Calculated properties

compound	space group	case	method	result
CaCl6Rb4	R-3c	-	HSE06	calculated smallest valence-to-conduction band separation at the same k-point 6.45 eV; calculated E_gap with SO coupling 6.41 eV
Cl6FeHf	C2/c	-	HSE06	calculated smallest valence-to-conduction band separation at the same k-point 3.62 eV; calculated E_gap with SO coupling 3.59 eV
Ba4SSe2Te	Imma	-	HSE06	calculated smallest valence-to-conduction band separation at the same k-point 2.57 eV; calculated E_gap with SO coupling 2.37 eV; calculated lowest direct energy gap with spin–orbit effects 2.37 eV
C17H15CuNO4	P-1	-	HSE06	calculated smallest valence-to-conduction band separation at the same k-point 3.34 eV
monoclinic Li2MnO8S2	-	-	r2SCAN+U	calculated smallest valence-to-conduction band separation at the same k-point 5.30 eV
BiFeTaO6	P42nm	-	HSE06	calculated smallest valence-to-conduction band separation at the same k-point 0.62 eV
NaTaCl6	P21/c	-	HSE06	calculated smallest valence-to-conduction band separation at the same k-point 4.08 eV; calculated E_gap with SO coupling 4.00 eV; calculated lowest direct energy gap with spin–orbit effects 4.02 eV
K2USb2Se6	C2/m	-	HSE06	calculated smallest valence-to-conduction band separation at the same k-point 1.99 eV
KGd(SO4)2·H2O	P2_1/c	-	HSE06	calculated smallest valence-to-conduction band separation at the same k-point 7.45 eV
antiferroelectric NaCN	Pmmn	-	HSE06	calculated smallest valence-to-conduction band separation at the same k-point 7.09 eV; calculated E_gap with SO coupling 6.85 eV
Cr2O15Ti6	P-1	-	HSE06	calculated smallest valence-to-conduction band separation at the same k-point 2.85 eV
B6Ba	Pm-3m	structure from r2SCAN relaxation	HSE06 with spin-orbit coupling	calculated smallest valence-to-conduction band separation at the same k-point 0.39 eV
Sr2Ni2ZrS5	C2/m	-	HSE06	calculated smallest valence-to-conduction band separation at the same k-point 0.34 eV
Pd3Sb4Zr3	I-43d	-	HSE06	calculated smallest valence-to-conduction band separation at the same k-point 1.12 eV
β-glycine (C2H5O2N)	P21	-	HSE06	calculated smallest valence-to-conduction band separation at the same k-point 7.12 eV; calculated E_gap with SO coupling 7.00 eV
BaBe2Cl8Sn	R-3	-	HSE06	calculated smallest valence-to-conduction band separation at the same k-point 4.85 eV; calculated E_gap with SO coupling 4.54 eV; calculated lowest direct energy gap with spin–orbit effects 4.60 eV